Compound & Space group & Functional & Result \\
\hline
HfWVN₃ & Imm2, No. 44 & hybrid DFT (HSE06) & conventional cell volume 125.4 Å³; number of atoms in the cell 12 \\
NaBiFeTaO₆ & R3, No. 146 & r2SCAN+U & volume of the conventional unit cell (hexagonal axes) 366.0 Å³; number of formula units Z 3; volume per atom 12.20 Å³ \\